DFT results

compound & space group & method & theoretical mTASK band gap [eV] \\
\hline
Ba2MoO5 & P4mm & mTASK & 3.64 \\